Simulation summary

Within the RPA on a reaction (on r2SCAN's orbitals), α-AlH4K is found to have an average H2 desorption energy for complete release (RPA) of 0.86 eV per molecule.